Crystal & Space group & Case & Method & Result & experimental value \\
\hline
MgNi2As & Cmcm & (010) surface, 14.4 Å film & mTASK & calculated band gap 0.00 eV & - \\
white tin (tin) & - & uniaxial strain ∥ [100]: -1.2% & GGA-PBEsol & lowest optical phonon at the zone centre (negative if imaginary) 42.62 cm⁻¹; electron-phonon coupling constant λ 0.776; electrons' mean free path at 300 K 9.061 nm & unstrained Sn (I41/amd): electron–phonon coupling constant 0.6 (by McMillan's formula) \\
hexagonal YAuIn & #194 & - & r2SCAN meta-GGA & interband ε2 (0.5 eV) 39; interband ε2 (0.75 eV) 18; interband ε2 (1 eV) 18; interband ε2 (1.25 eV) 24; interband ε2 (1.5 eV) 22; interband ε2 (2 eV) 20 & - \\
monoclinic Cu2Si & #12 & - & r2SCAN meta-GGA & reflectance (450 nm) 61 %; reflectance (550 nm) 64 %; reflectance (633 nm) 63 %; reflectance (650 nm) 63 % & - \\